When the Ge-Ti pair (Ge_Al–Ti_Al) in α-Al2O3 is calculated with DFT (r2SCAN) (remark: some electrons of Ge_Al(-3) may be the host's own), the pair binding energy (> 0 is attractive) for Ge_Al³⁻ + Ti_Al⁻ → (Ge_Al–Ti_Al)⁴⁻ is -0.20 eV.

When crystalline MoNbC2 on amorphous HfSiO4 with 2 O/nm² between them is calculated with DFT (r2SCAN) (remark: a learned potential made the glass; this method failed its lab check), the Φm,eff is 5.604 eV.

When a Se vacancy in Cu2 Hg1 S1 Se3 Si1 (Cm) (Wyck. 2a, frac. coords. 0.64 0 0.21) is calculated with r2SCAN with HSE06 band edges, the ε(0/2+) − Ev is 0.09 eV, the Ec − ε(0/2+) is 0.99 eV, the ε(-/0) − Ev is 0.94 eV and the Ec − ε(-/0) is 0.13 eV.

We ran HSE06+SOC on the interface of AlxGa1−xN (x = 0.1875) with AlxGa1−xN (x = 0.5625) on a (0001) Al0.1875Ga0.8125N substrate and found that its barrier height for electrons going from Al0.1875Ga0.8125N to Al0.5625Ga0.4375N is 0.450 eV, its calculated band gap Eg of Al0.1875Ga0.8125N is 3.60 eV and its calculated band gap Eg of Al0.5625Ga0.4375N is 4.30 eV.

When a (10-11)-oriented surface of Rb2K4O (rubidium potassium oxide) (P-6m2) is calculated with DFT (r2SCAN), the surface energy γ is 0.09 J/m^2.

We ran HSE06+D3 on C7H6Cl4N2O2 (Cc) (pressure: 2 GPa) and found that its calculated minimum direct energy gap is 3.829 eV.

We ran DFT (r2SCAN) on Cu3ZnCr8Se16 (copper zinc chromium selenide) (R3m) (T/K = 300) and found that its median free path of the heat carriers is 98 nm, its median vg of heat-carrying phonons is 2.3 km/s and its κ-weighted median phonon relaxation time is 33 ps.

We ran DFT (r2SCAN) on the Ti-Cu-Ag compound TiCuAg (P4/nmm) and found that its ΔHf is -0.03 eV atom⁻¹.

We ran r2SCAN+rVV10 on a learned potential's paths on Sr vacancy (V_Sr) diffusion in Sr3Al2As4 (strontium aluminum arsenide) (C2/c) (ion charge: 2, path: the easiest) and found that its migration barrier is 0.95 eV.

When Li8 O1 S3 (Pm-3m) is calculated with optB88-vdW, the cell volume per atom is 13.9 A^3/atom.

We ran HSE06+SOC on hole carriers in GaAl3N4 (gallium aluminum nitride) (Pm) and found that its S at carrier concentration 1e+18 cm⁻³ and T = 300 K is 633 μV/K, its S at carrier concentration 1e+19 cm⁻³ and T = 300 K is 435 μV/K, its S at carrier concentration 1e+20 cm⁻³ and T = 300 K is 245 μV/K and its S at carrier concentration 1e+21 cm⁻³ and T = 300 K is 100 μV/K.

We ran hybrid DFT (HSE06) on the Ti-W-Ni compound Ti2WNi (P4/mmm) and found that its minimum optical phonon frequency ω_min at the Γ point (imaginary modes negative) is 147.4 cm^-1.

When the Au-Ag-In compound Au4Ag2In3 (C2/m) is calculated with DFT (PBEsol), the ΔHf is -0.13 eV atom⁻¹.

We ran DFT (r2SCAN) on the Hf-Zr-Sn compound HfZrSn (P4/nmm) and found that its B0 is 109 GPa.

When Zr2SnO5 (zirconium tin oxide) (C2/c) is calculated with hybrid DFT (HSE06), the calculated direct gap Eg^dir is 3.56 eV, the calculated energy gap including spin-orbit interaction is 3.34 eV, the volumetric mass density is 5.84 g/cc and the formation energy ΔEcp relative to the most competing phases is 33 meV per atom.

When V3PtN (Pmmm) is calculated with DFT (r2SCAN), the net magnetic moment μ is 0.00 Bohr magnetons per atom.